Calculated properties

hybrid DFT (HSE06) run on CrAs [I41md], on the lattice of VAs (remark: doubtful: the run may have ended in a false, metastable or unconverged electronic or spin state) finished: largest spin moment on one atom = 2.138 μB [measured: unstrained CrAs (MnP type): ordered moment = 1.7 μB (for Cr, double-helix order)]
DFT (r2SCAN) run on CrRh5Pt6 [Immm] finished: net moment = 0.1 μB per atom
HSE06, with r2SCAN's spin-orbit correction run on monoclinic TlSbP₂S₆ [#4] finished: calculated band gap in the photodiode = 2.55 eV
hybrid DFT (HSE06) run on rhombohedral Sr₄MgRe₂O₁₂ [#166] finished: electronic permittivity = 4.23, refractive index = 2.06, birefringence = 0.014, reflectance below the gap = 0.119, electronic polarisability = 29.3 Å³ per formula unit
DFT (r2SCAN) run on Y2Pt3Ga9 [C2/c] finished: states at the Fermi level = 0.44 per eV per atom
DFT-PBEsol run on C15 PuIr₂, neutral Pu-site vacancy, 24-atom host supercell, Pu-rich regime finished: defect formation energy = 3.6 eV
DFT (r2SCAN) run on orthorhombic Ba₄ZnIr₂O₁₀ [#36] finished: mean electron mass = 41.00 electron masses
r2SCAN+rVV10 shifted to the HSE06 gap run on RbAs4O6I [P6/mmm] finished: onset of direct absorption at 1 per μm = 4.31 eV, calculated onset above band gap = 0.68 eV, onset of direct absorption at 10 per μm = 4.39 eV, direct absorption at 589 nm = 0.00 per μm, efficiency of an ideal solar cell 0.5 μm thick by direct absorption = 0.0 %
r2SCAN+U run on monoclinic LiGaGe₂O₆ [#15] finished: net moment = 0.0 μB per atom
DFT (r2SCAN) run on orthorhombic CrCoSi [#62], (101) surface plane, top layer CrSi, then Cr, from the bulk band edges finished: surface ionization energy = 4.4 eV
DFT (r2SCAN) run on orthorhombic La₄MgFe [#71] finished: energy of formation = 0.1 eV per atom
DFT (r2SCAN) run on KNaCd3O4 [Cm] finished: quadrupole coupling size (Na) = 4.08 MHz, highest NQR line (Na) = 2.29 MHz
RPA@PBEsol run on tetragonal ordered MnGa₀.₅Al₀.₅ [#123] (remark: doubtful: it includes the strain energy of another functional's geometry) finished: energy of formation = -0.2 eV per atom
DFT (r2SCAN) run on hexagonal YAlGe [#189] (remark: doubtful) finished: resistivity from phonons at 300 K (in the basal plane) = 151.9 μΩ cm, resistivity from phonons at 300 K (along c) = 97.26 μΩ cm, electron-phonon coupling constant λ = 0.571, electrons' mean free path at 300 K = 3.838 nm
DFT (r2SCAN) run on monoclinic ordered In₀.₇₅Ga₀.₂₅N [#8] finished: highest phonon frequency = 647 cm-1, highest longitudinal phonon frequency at gamma = 636 cm-1, mean phonon frequency = 351 cm-1, Debye temperature of the mean phonon frequency = 672 K, widest phonon gap = 165 cm-1, zero point energy = 65.2 meV/atom
DFT (r2SCAN) run on cubic Ca₂PtAg [#225] finished: interband ε2 (3 eV) = 7.4, interband ε2 (5 eV) = 4.3
r2SCAN+U run on tetragonal Tl₄Cu₃F₁₀ [#139] finished: volume = 15 Å³ per atom
r2SCAN with HSE06's shift run on melt-quenched amorphous aluminum silicon oxynitride (Al₀.₇₃Si₀.₂₇O₀.₇₆₇N₀.₅₇₉) (remark: a learned potential made the glass) finished: calculated Tauc gap = 4.785 eV, refractive index at 633 nm = 1.839
DFT (r2SCAN) run on Ga2Al2GeO8 [C2/m] finished: elastic constant (C46) = -2.2 GPa
the study of a defect (r2SCAN, against HSE06's band edges) run on Be2Ge2As3P [C2], Ga on As's site finished: defect's formation energy in mid-gap, under the growth that favours it = 1.91 eV, defect's formation energy in mid-gap on its cheapest site, under the growth that favours it = 1.91 eV
DFT (r2SCAN) run on monoclinic Sc₃Se₂S₂ [#12] finished: permittivity at 633 nm (ε1) = 5.2, permittivity at 633 nm (ε2) = 0.75
DFT (r2SCAN) run on tetragonal Zr₂TiNbN [#123] finished: field gradient Vzz (Zr) = -9.46 ×10²¹ V/m², field gradient's asymmetry (Zr) = 0.14, quadrupole coupling size (Zr) = 40.3 MHz, highest NQR line (Zr) = 12.0 MHz, field gradient Vzz (Ti) = -10.4 ×10²¹ V/m², field gradient's asymmetry (Ti) = 0.00
DFT (r2SCAN) run on cubic Th₂C₃ [#220] finished: elastic constant (C11) = 277 GPa, elastic constant (C12) = 87.5 GPa, elastic constant (C44) = 81.4 GPa
hybrid DFT (HSE06) run on monoclinic Sr₃VSb₃ [#12] (remark: the magnetic order is undecided) finished: largest atomic moment = 2.35 μB, magnetisation = 0.00 T, lead of parallel spins over the best other order = -2 meV per magnetic atom